Simulation summary

AgAuSe2 (space group P21/c) by r2SCAN -> elastic constant C11 66.8 GPa, elastic constant C12 41.6 GPa, elastic constant C13 41.3 GPa, elastic constant C22 43.6 GPa, elastic constant C23 34.9 GPa, elastic constant C33 71.7 GPa
Ni₂IrZn₃ intermetallic (space group P3̄m1) by r2SCAN -> width of the hyperbolic region 0.00 eV, average imaginary part of the interband relative permittivity (800–2500 nm) 36